compound, symmetry, theory, theoretical band gap Eg [eV]
Y₄Ga₃Si, "Cm, no. 8", HSE06, 0.0